formula, space group, functional, remark, result
MnCu3, R-3m, PBEsol, not the ground state, "unit cell volume (hexagonal axes, 12 atoms) 141.5 Å³"
C7H4Cl4FGaO, P2_1/m, r2SCAN+rVV10, -, unit cell volume (36 atoms) 557.3 Å³
GeSi3, P3m1, PET-OMat-S (machine-learned potential), -, unit cell volume 84.59 Å³; number of formula units Z 1; volume per atom 21.15 Å³
Zn3Zr, P6_3/mmc, r2SCAN, -, unit cell volume 128.1 Å³; number of formula units Z 2; volume per atom 16.01 Å³
Cu5Te4, Pmm2, r2SCAN, -, unit cell volume (Z = 1) 192.5 Å³; volume per atom 21.39 Å³
NpNaF4, I4_1/amd, r2SCAN, -, unit cell volume (Z = 4) 351.6 Å³; volume per atom 14.65 Å³
AlNa3K6Sb4, P6_3/mmc, r2SCAN+rVV10, -, unit cell volume (28 atoms) 926.0 Å³
Al8Co4Tb, I4/mmm, PBE, -, unit cell volume (26 atoms) 372.3 Å³; volume per atom 14.32 Å³
AlIrAgTi, F-43m, PET-OMAD-S (machine-learned potential), -, unit cell volume (Z = 4) 238.7 Å³
Ga2Ir2Gd, I4/mmm, PBEsol, -, unit cell volume 175.6 Å³; number of formula units Z 2; volume per atom 17.56 Å³
AmLaBr4, C2/c, r2SCAN+rVV10, -, unit cell volume (Z = 4) 740.6 Å³
copper difluoride, Pbcn, r2SCAN+D4, -, unit cell volume 134.9 Å³; number of atoms in the cell 12